DFT results

Compound, Space group, Case, Functional, Remark, Result
LaCu₃Pd₄O₁₂, Im3̄, -, r2SCAN+U, -, electronic density of states at the Fermi level N(E_F) 0.24 per eV per atom
silica/4H-SiC(0001) stack, -, -, r2SCAN+rVV10, not checked against measurements, film electronic permittivity (out-of-plane) 2.21
V₃BrCl₇, Cm, -, r2SCAN+U+rVV10, -, spin splitting between the valence band edges 1.99 eV; width of the fully spin-polarized energy window above the CBM 1.75 eV
PbRhF6, R-3, on the lattice of SnRhF6, BEEF-vdW, -, density of states within about 0.2 eV of the Fermi energy 0.799 states/eV per atom; spin polarisation of the electronic states near the Fermi level -77.15 %; largest local magnetic moment (spin contribution) 0.596 Bohr magnetons
Hf₂ZrMoC₄, Pmmm, on the lattice of Ti2ZrMoC4, HSE, -, density of states within about 0.2 eV of the Fermi energy 0.269 states/eV per atom
Cu3Ti-type Cu₃Sn, -, -, r²SCAN, without LO-TO splitting, highest phonon wavenumber at q = 0 (without LO–TO splitting) 219 1/cm
NiPtS4, P2/m, -, r2SCAN+rVV10, -, stiffness coefficient c46 -1.0 GPa
BaSr₂Tc₂O₇, I4/mmm, (001)-oriented surface, r²SCAN, -, VBM depth below vacuum 2.74 eV
BaOsGeO₆, P312, -, GGA-PBEsol, -, volume 14.4 Å³ per atom
Y2NpS3, P-3m1, -, r²SCAN, -, magnetic moment per atom 0.00 μ_B/atom
GaN/In0.25Al0.6875Ga0.0625N on GaN(0001), -, -, HSE06+SOC, -, calculated bandgap of In₀.₂₅Al₀.₆₈₇₅Ga₀.₀₆₂₅N 3.50 eV
SrZnPBr, R3̄m, -, r2SCAN+SOC, -, spin-orbit-induced spin splitting in the valence band 0.00 meV; linear-in-k valence-band spin-splitting parameter 0.00 eV Å; spin-orbit-induced spin splitting in the conduction band 0.00 meV; conduction-band spin-splitting coefficient α 0.00 eV Å
TaNi₇, P6̄m2, -, r²SCAN, -, volume 11.3 Å³ per atom
Sr2ZrO4, Pbam, at 300 K, r²SCAN, -, ω at 50% κ_ph accumulation (100 nm grains) 97 1/cm; ω at 90% κ_ph accumulation (100 nm grains) 250 1/cm
Rb₅Zr₂F₁₃, C2/m, -, r²SCAN, -, electron effective mass at 6° from the normal to the ab plane 3.7 m_0; conduction-band effective mass at 6° from the a axis 6.1 m_0; electron effective mass along b 6.6 m_0
NaTlZrCl₆, P3̄1c, -, r2SCAN+rVV10, -, energy separation between the two highest valence bands 0.43 eV
K2HgSnSe4, I-42m, -, r2SCAN and r2SCAN+rVV10, -, optical permittivity ε_opt 5.95; lattice contribution to the static dielectric constant 4.57; n 2.44; birefringence 0.480; electronic zero-frequency reflectivity R(0) 0.175; electronic polarizability α_e 33.3 Å³ per formula unit
Rb2Pd3Se4, Fddd, "Pd vacancy, site 8a at 0.12 0.12 0.12", r2SCAN+rVV10 with HSE06 band edges, -, free-to-bound emission linewidth at 300 K (electron capture in charge state 0) 0.29 eV
Rb₃PrBi₂S₆, C2/m, -, r2SCAN+rVV10, 4f levels left out, calculated band gap 2.54 eV
kotoite-type nickel orthoborate, -, at 300 K, r2SCAN+U, -, phonon thermal conductivity in the a direction inside one 100 nm grain 7.4 W m⁻¹ K⁻¹; phonon thermal conductivity in the b direction inside one 100 nm grain 7.2 W m⁻¹ K⁻¹; c-axis lattice thermal conductivity of a single 100 nm grain 6.8 W m⁻¹ K⁻¹
Sr₂FeO₃I, P4/nmm, -, r²SCAN, -, Neel temperature 328 K; MFA critical temperature T_c 737 K; T_CW -694 K; bandwidth of the spin-wave dispersion 82 meV; highest magnon speed 35 km/s
Ba4NBr3, Pmn21, -, r2SCAN+rVV10, -, volume 39.1 Å³ per atom
Co₅PtAl₆, Cmmm, -, r2SCAN+SOC, -, magnetocrystalline anisotropy coefficient 0.26 MJ/m³; magnetic anisotropy energy (MAE) 0.046 meV per magnetic atom
La₂CoCu₃As₄, P4̄m2, -, r²SCAN, -, Cu–As nearest-neighbor distance 2.41 Å; Co–As nearest-neighbor distance 2.49 Å; La–Co nearest-neighbor distance 3.22 Å
InUCl₆, R3̄, -, r2SCAN+U, -, number of 3p electrons per chlorine atom in filled states 5.2; mean energy of the filled chlorine 3p states measured from the valence band edge -2.36 eV
Er2Si2O7, C2/m, holes, r2SCAN+SOC, -, Seebeck coefficient α for a doping density of 1e+18/cm³ at 300 K 686 uV/K; Seebeck coefficient α for a doping density of 1e+19/cm³ at 300 K 488 uV/K; Seebeck coefficient α for a doping density of 1e+20/cm³ at 300 K 295 uV/K; Seebeck coefficient α for a doping density of 1e+21/cm³ at 300 K 132 uV/K
Tl₂US₂F₂, C2/m, -, r2SCAN+rVV10, -, on-site magnetic moment m_U 1.56 Bohr magnetons
In₄As₃P, P4̄3m, "phosphorus self-interstitial (Pᵢ), in the growth that favours it most", r2SCAN+rVV10 with HSE06 band edges, -, E_form (E_F at midgap) 2.51 eV
Sr₅PbTe₆, C2/m, -, r2SCAN+rVV10, -, hole effective mass m_h* at 18° from the (001) normal 1.0 m_0; hole effective mass along the b axis 1.1 m_0; hole effective mass at 18° from the a axis 1.1 m_0
Na2NbO3F, P4/nmm, -, HSE, -, calculated minimum direct band gap 4.10 eV; calculated E_g (with SOC) 3.23 eV
Cu₂Ni₃S₄, P321, -, r2SCAN+rVV10, -, energy above the convex hull of competing phases 28 meV/atom; cohesion energy 4.31 eV/atom; density of states at the Fermi level 0.18 per eV per atom
GdTa₃O₉, P2₁/m, "(102̄)-oriented surface, outermost layer 2 O, subsurface 2 O and O", r²SCAN, -, vertical relaxation of surface oxygen (negative towards the centre of the slab) -0.07 Å